Calculated properties

crystal & space group & method & result \\
\hline
Mn1 Te2 Zn1 & R$\bar{3}$m, No. 166 & PBEsol & unit cell volume (hexagonal axes) 265.4 Å³; number of atoms in the cell 12; volume per atom 22.12 Å³ \\
Fe9 Gd1 Th2 & R3m, No. 160 & PBEsol & unit cell volume (hexagonal axes, Z = 3) 533.9 Å³ \\
As1 Pb4 & I4/mmm, No. 139 & PBE & unit cell volume (Z = 2) 298.2 Å³ \\
rock-salt strontium sulfide & Fm$\bar{3}$m, No. 225 & r2SCAN & unit cell volume (8 atoms) 221.3 Å³; volume per atom 27.66 Å³ \\